{"compound": "Pd(001)/ThH2-type Pt2Si(112) interface", "method": "r²SCAN+rVV10", "separation work [J m-2]": 3.66, "work of adhesion (lesser of the work of separation and twice the metal surface energy) [J m-2]": 3.66, "wetting angle [°]": 42, "interfacial distance [angstrom]": 1.90}
{"compound": "Ba2PdGa3Ge4", "space_group": "No. 115", "method": "r2SCAN meta-GGA", "barium 5d density of states at the Fermi energy per eV per barium atom": 0.25, "palladium 4d density of states at the Fermi energy per eV per palladium atom": 0.26, "gallium 4s density of states at the Fermi energy per eV per gallium atom": 0.056, "gallium 4p density of states at the Fermi energy per eV per gallium atom": 0.14, "germanium 4s density of states at the Fermi energy per eV per germanium atom": 0.047, "germanium 4p density of states at the Fermi energy per eV per germanium atom": 0.33}
{"compound": "beta-Nb3Br8", "method": "r²SCAN+rVV10", "electron effective mass in the ab plane [m₀]": 5.2, "effective electron mass in the c direction [m₀]": 33}
{"compound": "InAl2P2N", "space_group": "P3m1", "method": "r2SCAN meta-GGA", "hole eff. mass (directional harmonic avg.) [m₀]": 0.295}
{"compound": "Mg2Ir5GaB2", "space_group": "No. 127", "method": "r2SCAN meta-GGA", "real part of the dielectric function at 633 nm": 4.3, "optical dielectric constant (imaginary part, 633 nm)": 15}
{"compound": "Mg2Sc6O", "space_group": "No. 225", "system": "at 3 GPa", "method": "r2SCAN meta-GGA", "electronic DOS in a window of about ±0.2 eV centered on the Fermi energy [states/eV per atom]": 0.902}
{"compound": "CrH16C8O2Br2", "space_group": "No. 2", "method": "r²SCAN+rVV10", "nearest-neighbour bond length d(H–C) [angstrom]": 1.09, "nearest-neighbour bond length d(C–O) [angstrom]": 1.45, "nearest-neighbour bond length d(Cr–O) [angstrom]": 2.06, "nearest-neighbour bond length d(Cr–Br) [angstrom]": 2.56}
{"compound": "Bi2Se2IBr", "space_group": "No. 6", "system": "+2.4% uniaxial strain along [001]", "method": "HSE06+D3", "volume per atom [Å3/atom]": 34.8}
{"compound": "CuSbSe", "space_group": "No. 31", "method": "HSE06 hybrid DFT", "computed energy gap including spin-orbit interaction [eV]": 0.00}
{"compound": "BaSr2Ga2", "space_group": "Cmc21", "method": "r²SCAN+rVV10", "cohesive energy [eV per atom]": 2.80, "ρ_calc [g/cm3]": 3.95}
{"compound": "V3Ni12Al", "space_group": "P-6m2", "method": "r2SCAN meta-GGA", "G [GPa]": 103, "Young's modulus [GPa]": 269}
{"compound": "ZrHTeCl", "space_group": "R3m", "method": "r²SCAN+rVV10", "monolayer thickness between outermost atomic centers [angstrom]": 3.71, "lattice strain on going from bulk to free-standing monolayer [%]": 0.0, "stacking period per layer in the parent crystal [angstrom]": 7.05, "shortest interlayer contact [angstrom]": 3.95}